Simulation summary

Crystal & Space group & Theory & Lowest Γ-point phonon frequency excluding acoustic modes (imaginary reported as negative) [cm^-1] \\
\hline
VMnFeZn & F$\bar{4}$3m & MACE-MPA-0 (machine-learned potential) & 189.8 \\